cubic Mg3ZnTe4 (P-43m)
functional: r²SCAN+rVV10 with HSE06 band edges
n-type pinning energy below the conduction band minimum: 0.28 eV

rhombohedral Ga3O3(PO4) (R3m)
functional: r²SCAN with HSE06 band edges
n-type pinning energy below the conduction band minimum: -0.17 eV